Calculated properties

| Crystal | Case | Theory | Single-atom silver binding energy in the host [eV] | Change in total magnetic moment of the cell on adding one Ag atom [Bohr magnetons] |
|---|---|---|---|---|
| SrGa2Si2O8 feldspar | Ag interstitial (Ag_i) | r2SCAN meta-GGA | -3.35 | 0.00 |